Within G0W0@r2SCAN, Ga2MoN4 (R-3) is found to have a computed direct–fundamental quasiparticle gap difference (G₀W₀, electron–hole interaction neglected) of 0.00 eV.